Computed values

BaAl₂GeS₆ (P1, no. 1) by r²SCAN -> average Ba vibrational frequency ωav 53 cm^-1, average Al vibrational frequency ωav 337 cm^-1, average Ge vibrational frequency ωav 214 cm^-1, average S vibrational frequency ωav 248 cm^-1
BiVWO₆ (Pna2₁, no. 33), temperature: 300 by r2SCAN+U -> relative weight of four-phonon processes in the scattering of heat-conducting phonons at 300 K (r2SCAN+U Boltzmann transport) 14.0 %, MFP above which phonons contribute half of κL at 300 K from the Boltzmann transport equation with r²SCAN+U 16.9 nm
Sc2Rh2In3 (C2/m) by r²SCAN -> interband imaginary permittivity ε″ at 0.5 eV 49, interband imaginary permittivity ε″ at 0.75 eV 41, interband imaginary permittivity ε″ at 1 eV 31, interband imaginary permittivity ε″ at 1.25 eV 25, interband imaginary permittivity ε″ at 1.5 eV 19, interband imaginary permittivity ε″ at 2 eV 15
Cd₅ZnSeS₃Te₂ (Cm, no. 8), -1% (010) biaxial strain by PBEsol -> calculated bandgap 0.51 eV
CaZr₄Zn₅ (P4/mmm, no. 123) by r²SCAN -> zirconium 4d occupation number per atom 3.6, band center ε_4d − EF of occupied Zr states -1.73 eV, zinc 3d occupation number per atom 9.9, band center ε_3d − EF of occupied Zn states -7.32 eV
NaLa₂TaO₆ (P2₁/c, no. 14), +4.5% shear, axes [010] and [001] by PBEsol -> energy difference ΔE with respect to the unstrained lattice 5.568 meV per atom, tangential stress 2.883 GPa
ordered Sr₂Si₀.₅Ge₀.₅O₄ (F222, no. 22) by r2SCAN+D3(BJ)-ATM -> CBM effective mass 0.42 mₑ
ScRuIn₅ (P4/mmm, no. 123) by r²SCAN -> indium 5p occupation number per atom 2.0, band center ε_5p − EF of occupied In states -3.43 eV